Computed values

According to r²SCAN with HSE06 band edges, magnesium incorporated on the copper sublattice in BiCuW2O8 (space group #2) (remark: further charges may be stable) has a transition level above valence band (+1/0) of 1.82 eV and a transition level below conduction band (+1/0) of 0.53 eV.
At the r²SCAN with HSE06 band edges level, a fluorine-site vacancy in CaMg(AsO4)F (space group #15) shows a transition level above valence band (+1/-1) of 4.12 eV and a transition level below conduction band (+1/-1) of 2.20 eV.
According to DD-RSH-CAM, antisite silicon on the phosphorus sublattice in chalcopyrite MgSiP2 (space group #122) has a transition level above valence band (+2/+1) of 0.00 eV, a transition level below conduction band (+2/+1) of 2.18 eV, a transition level above valence band (+1/0) of 0.70 eV, a transition level below conduction band (+1/0) of 1.48 eV, a transition level above valence band (0/-1) of 1.34 eV and a transition level below conduction band (0/-1) of 0.84 eV.
According to r²SCAN with HSE06 band edges, Mg on Ho's site in TbHo3S6 (space group P21/m) (site 2e at 0.16 0.25 0.58) (remark: further charges may be stable; 4f levels left out) has a transition level above valence band (+1/-1) of 0.22 eV and a transition level below conduction band (+1/-1) of 1.68 eV.